First-principles data

Within r2SCAN+U+rVV10, thallium strontium iron bromide (Tl2SrFeBr6) (P-1) is found to have a convex hull distance ΔE_hull of 64 meV per atom, a density of 5.30 g cm⁻³ and an energy of formation including the spin-orbit interaction of -1.276 eV atom⁻¹. rubidium lithium zinc oxide (RbLiZnO2) (P3m1) was studied in MACE-MPA-0 (machine-learned potential), where its softest optical mode frequency at q = 0 (negative if unstable) equals 75.63 cm⁻¹. cesium calcium terbium bromide (CsCaTbBr6) (P-31c) was studied in r2SCAN+rVV10 (remark: 4f levels left out), where its convex hull distance ΔE_hull equals 34 meV per atom and its density equals 3.72 g cm⁻³. a Tb/GaP(110) Schottky junction was studied in r2SCAN with HSE06 band edges (remark: this method failed a lab check: a barrier's change between two contacts on one III–V crystal; this method failed a lab check: a barrier's change between two nitrides or other such compounds on Si or Ge; 4f levels left out), where its n-type Schottky barrier equals 1.16 eV and its p-type Schottky barrier equals 1.08 eV. Tin substituting for phosphorus (Sn_P) in CuPS3 (P4_2/mnm) (1 in every 8 substituted) was studied in GGA-PBEsol, where its energy of substitution equals 0.24 eV. Aluminum substituting for silicon (Al_Si) in non-crystalline Si-N-O (40 at.% N and 20 at.% O, balance Si) was studied in HSE (remark: this method missed its lab check in oxides; a learned potential made the glass; only 2 of 6 sites gave a value), where its spread (1σ) across sites of the vertical defect level above E_v for charge 0 to -1 equals 0.51 eV. half-Heusler TmPtSb (temp. 300 K) was studied in r²SCAN, where its phonon frequency below which 50% of the heat is carried for a grain size of 100 nm equals 72 cm⁻¹ and its phonon frequency below which 90% of the heat is carried for a grain size of 100 nm equals 132 cm⁻¹. Within PET-OMat-S (machine-learned potential), titanium iridium silicide (Ti2IrSi3) (P4/mmm) is found to have an arithmetic mean of the Voigt and Reuss shear moduli of 33.09 GPa, a Hill-averaged Young's modulus of 92.84 GPa, a C11 of 260.2 GPa, a C12 of 77.74 GPa, a C13 of 129.0 GPa and a C33 of 246.1 GPa. aluminum titanium oxide (Al2Ti4O11) (P-1) was studied in SevenNet-l3i5+D3(BJ) (machine-learned potential), where its softest optical mode frequency at q = 0 (negative if unstable) equals 71.24 cm⁻¹. the Ca-Ag-Sn compound Ca3Ag4Sn2 (C2/m) was studied in r²SCAN, where its worst-axis resistivity scaling figure of merit ρ_0 × λ equals 28.0 ×10⁻¹⁶ Ω m². Within r2SCAN+U, NiRhF6 (R-3) is found to have a convex hull distance ΔE_hull of 0.0 meV per atom and a density of 4.81 g cm⁻³. gallium aluminum oxide (GaAlO2) (R-3m) (+2.4% strain applied along the [1-100] axis) was studied in PET-MAD-S 1.6 (machine-learned potential), where its softest optical mode frequency at q = 0 (negative if unstable) equals 138.1 cm⁻¹. Within r²SCAN, the Pt-Co-Ga compound Pt2CoGa (P4/mmm) is found to have a magnitude of the Co spin magnetic moment with spin-orbit coupling of 2.08 μ_B. Within MACE-MPA-0 (machine-learned potential), Ta2NbAsP2 (Amm2) (-2% strain applied along the [001] axis) is found to have a softest optical mode frequency at q = 0 (negative if unstable) of 92.69 cm⁻¹. Within r2SCAN+rVV10, GaSn4Se6 (Cc) is found to have a plasma frequency of 1.75 eV, a v_F,rms of 5.04 ×10⁵ m/s, a ρ_0λ product of 82.9 ×10⁻¹⁶ Ω m², a smallest intraband plasma frequency of 0.37 eV, a plasma frequency along the direction where it is highest of 2.63 eV and a resistivity–mean free path product along the best axis of 37.0 ×10⁻¹⁶ Ω m². Within r²SCAN, the Sr-Ca-La-Ag compound SrCa2LaAg4 (R-3m) is found to have a L* of 73, a CIELAB a* of -3, a yellowness (b*) of -3 and a chroma C* of 4. NaYSiS4 (P2_1/m) was studied in r²SCAN, where its theoretical band gap equals 2.78 eV. Within r²SCAN, sodium magnesium fluoride (Na4MgF6) (R-3c) is found to have a bulk modulus of 46 GPa. bismuth sulfide bromide (P2_1/m) ((100) biaxial strain, ε = +1.6%) was studied in rVV10, where its softest optical mode frequency at q = 0 (negative if unstable) equals 37.22 cm⁻¹. Within M08-HX, LiC2N2Br (C2/m) is found to have a theoretical band gap of 8.53 eV. the Ca-Au-Sn compound Ca3Au3Sn2 (Cmcm) was studied in r²SCAN, where its real permittivity ε′ at 633 nm equals -5.4 and its absorptive part ε_2 of the complex permittivity for 633 nm light equals 17. Within HSE, the (100) surface of Na2TlNbO4 (I-42m) (8.8 Å film) is found to have an E_vac − E_CBM of 3.26 eV. Within r2SCAN+rVV10, Cs3Sm2BiTe6 (C2/m) is found to have an energy separation between the two highest valence bands of 0.00 eV. Tl2CuSnBr5 (Cmc21) was studied in r2SCAN+rVV10, where its convex hull distance ΔE_hull equals 29 meV per atom, its atomisation energy per atom equals 2.97 eV atom⁻¹, its density equals 6.08 g cm⁻³ and its energy of formation including the spin-orbit interaction equals -0.733 eV atom⁻¹. potassium actinium platinum oxide (KAcPtO3) (C2/m) was studied in r²SCAN, where its V/N equals 17.0 Å3/atom. Ba3SrSb2O9 (P-1) was studied in r²SCAN, where its avg. Bader vol. (Ba) equals 24.8 Å^3, its avg. Bader vol. (Sr) equals 15.4 Å^3, its avg. Bader vol. (Sb) equals 9.1 Å^3 and its avg. Bader vol. (O) equals 15.3 Å^3. Within HSE, MgSc2Hf (P4/mmm) is found to have a softest optical mode frequency at q = 0 (negative if unstable) of 138.4 cm⁻¹. lithium copper oxide (Li3CuO3) (P4_2/mnm) was studied in r2SCAN+SOC (remark: The undoped crystal's own electrons and holes change the coefficient by 10 μV/K or more up to 10¹⁸ per cm³ at 900 K, and the second set's often at heavier doping and lower temperature too. Those values hang on the gap, and on giving electrons and holes the same relaxation time. r2SCAN usually makes a gap too narrow; The holes are so heavy that they may hop rather than move in bands, which the calculation assumes), where its thermopower of the undoped material at 900 K assuming DOS-proportional scattering equals -857 uV/K. barium cobalt ruthenium oxide (BaCoRuO6) (P312) was studied in r2SCAN+U, where its average Ba Bader charge equals 1.71 e, its average Co Bader charge equals 1.59 e, its average Ru Bader charge equals 2.31 e and its average O Bader charge equals -0.93 e. the Li-Zn compound LiZn3 (R32) was studied in r²SCAN, where its V/N equals 14.5 Å3/atom. the Sc-Co-Ni compound Sc4CoNi (C2/c) was studied in r²SCAN, where its D(E_F) equals 0.76 per eV per atom. cesium magnesium plutonium chloride (Cs3Mg2PuCl9) (P-3m1) was studied in r2SCAN+rVV10 shifted to the HSE06 gap, where its ordinary-ray index of refraction at a wavelength of 589 nm equals 2.02 and its refractive index for 589 nm light polarised parallel to the c-axis equals 1.92.